Computed values

Task: estimate the PET-OMAD-S (machine-learned potential) result for MoWN2 (P-3m1).
Answer: volume of the unit cell 158.2 Å³, number of formula units Z 4 and volume per atom 9.885 Å³